{"compound": "Ca3LaGaSb4", "space_group": "P2_1/m", "method": "r²SCAN", "unit cell volume [Å³]": 2231, "number of formula units Z": 8, "volume per atom [Å³]": 30.99}
{"compound": "Cu4Ag", "space_group": "I4/m", "method": "SOGGA", "unit cell volume [Å³]": 123.2, "number of formula units Z": 2}
{"compound": "Sn3CdS2Se2", "space_group": "R-3m", "method": "MACE-MPA-0 (machine-learned potential)", "unit cell volume (hexagonal axes, Z = 3) [Å³]": 604.8, "volume per atom [Å³]": 25.20}
{"compound": "Li9NiCo5Si5O20", "space_group": "Pc", "method": "r²SCAN+U", "unit cell volume [Å³]": 820.0, "number of atoms in the cell": 80, "volume per atom [Å³]": 10.25}
{"compound": "Sn2CGe", "space_group": "Pmn21", "method": "GGA-PBEsol", "unit cell volume (8 atoms) [Å³]": 171.0}
{"compound": "NaZn2GaO4", "space_group": "I-42m", "method": "r²SCAN", "unit cell volume [Å³]": 195.7, "number of formula units Z": 2}
{"compound": "EuBi2O4Cl", "space_group": "P4/mmm", "method": "MACE-MPA-0 (machine-learned potential)", "unit cell volume [Å³]": 142.6, "number of atoms in the cell": 8}
{"compound": "NaBaAgHfS4", "space_group": "P-42c", "method": "GGA-PBEsol", "unit cell volume (Z = 2) [Å³]": 396.7, "volume per atom [Å³]": 24.80}
{"compound": "TiCoPt", "space_group": "P4/nmm", "method": "r²SCAN", "unit cell volume [Å³]": 86.46, "number of formula units Z": 2}
{"compound": "ScGaN2", "space_group": "Pmc21", "method": "PET-MAD-S 1.6 (machine-learned potential)", "unit cell volume [Å³]": 102.4, "number of atoms in the cell": 8, "volume per atom [Å³]": 12.81}
{"compound": "Sn3Ge12C", "space_group": "P3m1", "method": "r²SCAN", "unit cell volume (16 atoms) [Å³]": 379.9}
{"compound": "Rb2Bi2O5", "space_group": "P4/mmm", "method": "r²SCAN", "unit cell volume [Å³]": 164.8, "number of atoms in the cell": 9}